Calculated properties

TiS$_{2}$ [#164] by PBE+D3(BJ) → cell volume (3 atoms) 53.79 Å³
CoRu$_{7}$ [#225] by DFT (r2SCAN) → cell volume (Z = 4) 421.3 Å³
La2CCl2 [R-3m] by r2SCAN+rVV10 → cell volume (hexagonal axes) 390.8 Å³, number of formula units Z 3, volume per atom 26.05 Å³
Sr$_{4}$SiGeO$_{8}$ [#7] by SevenNet-0+D3(BJ) (machine-learned potential) → cell volume 408.0 Å³, number of atoms in the cell 28
InAl2Sb3 [Cmc21] by r2SCAN+rVV10 → cell volume (24 atoms) 739.4 Å³
Pt2Si [I4/mmm] by MS-B86bl → cell volume (Z = 2) 91.65 Å³, volume per atom 15.27 Å³
monoclinic HfO$_{2}$ [#14] by DFT (PBEsol) → cell volume (12 atoms) 137.1 Å³
K2Cd2STeSe [Cm] by hybrid DFT (HSE06) → cell volume 451.4 Å³, number of formula units Z 2, volume per atom 32.24 Å³
CaSnC$_{2}$O$_{6}$ [#14] by r2SCAN+rVV10 → cell volume 527.6 Å³, number of atoms in the cell 40
CrWN$_{2}$ [#164] by DFT (PBE) → cell volume (Z = 1) 37.00 Å³
NbIr [P4/mmm] by DFT-LDA → cell volume 30.41 Å³, number of formula units Z 1
Sn$_{7}$Sr$_{8}$AsO$_{24}$ [#1] by r2SCANh → cell volume 1043 Å³, number of atoms in the cell 80, volume per atom 13.04 Å³
BiPtBa [#194] by PET-MAD-S 1.6 (machine-learned potential) → cell volume (6 atoms) 190.0 Å³
Ni$_{5}$PtFe$_{2}$ [#123] by PET-OMat-S (machine-learned potential) → cell volume 93.73 Å³, number of atoms in the cell 8, volume per atom 11.72 Å³
GaZnAu$_{2}$La [#22] by MACE-MPA-0 (machine-learned potential) → cell volume (20 atoms) 429.5 Å³
Al$_{3}$Co$_{2}$Ru [#123] by MS-PBEl → cell volume (6 atoms) 72.66 Å³